{"compound": "amorphous SiO2/HfO2 with an oxide layer of 75% Mo and 25% Sm", "method": "r2SCAN", "remark": "a learned potential made the glass", "added thickness [Å]": 4.11, "energy per cation relative to the crystalline oxide [eV]": -0.311}